Computed values

We ran DFT (r2SCAN) on Y2IrGa3 (space group P63/mmc) and found that its Y 4d orbital occupancy per atom is 2.1, its DOS-weighted average of E − EF over occupied Y 4d states is -2.73 eV, its Ir 5d orbital occupancy per atom is 7.9, its DOS-weighted average of E − EF over occupied Ir 5d states is -3.23 eV, its Ga 4s orbital occupancy per atom is 1.0 and its DOS-weighted average of E − EF over occupied Ga 4s states is -7.26 eV.

When C9H5ClINO (space group P2_1/c) is calculated with r2SCAN+rVV10, the N 2p orbital occupancy per atom is 3.2, the N 2p-band center vs. VBM (occupied states) is -4.12 eV, the I 5p orbital occupancy per atom is 4.8, the I 5p-band center vs. VBM (occupied states) is -1.80 eV, the Cl 3p orbital occupancy per atom is 5.0 and the Cl 3p-band center vs. VBM (occupied states) is -3.93 eV.

We ran DFT (r2SCAN) on Pt8InGa2 (space group C2/m) and found that its Ga 4s orbital occupancy per atom is 1.1, its DOS-weighted average of E − EF over occupied Ga 4s states is -7.82 eV, its Ga 4p orbital occupancy per atom is 2.2 and its DOS-weighted average of E − EF over occupied Ga 4p states is -4.77 eV.

When Sr5Ge2Sb2 (space group Cmce) is calculated with r2SCAN+rVV10, the Ge 4s orbital occupancy per atom is 1.6, the Ge 4s-band center vs. VBM (occupied states) is -7.82 eV, the Ge 4p orbital occupancy per atom is 3.6, the Ge 4p-band center vs. VBM (occupied states) is -1.64 eV, the Sb 5s orbital occupancy per atom is 1.8 and the Sb 5s-band center vs. VBM (occupied states) is -8.21 eV.

We ran r2SCAN+rVV10 on CsN2H5S2O6 (space group P2_12_12_1) and found that its S 3p orbital occupancy per atom is 1.4, its S 3p-band center vs. VBM (occupied states) is -6.43 eV, its O 2p orbital occupancy per atom is 4.9 and its O 2p-band center vs. VBM (occupied states) is -2.84 eV.

We ran DFT (r2SCAN) on Ba2Pd6CuP (space group R-3m) and found that its P 3p orbital occupancy per atom is 3.6 and its DOS-weighted average of E − EF over occupied P 3p states is -4.59 eV.

When ScSbO3 (space group C2/c) is calculated with DFT (r2SCAN), the O 2p orbital occupancy per atom is 5.0 and the O 2p-band center vs. VBM (occupied states) is -2.70 eV.

When YPd4CuIn2 (space group R-3m) is calculated with DFT (r2SCAN), the In 5s orbital occupancy per atom is 1.1, the DOS-weighted average of E − EF over occupied In 5s states is -6.25 eV, the In 5p orbital occupancy per atom is 2.2 and the DOS-weighted average of E − EF over occupied In 5p states is -3.13 eV.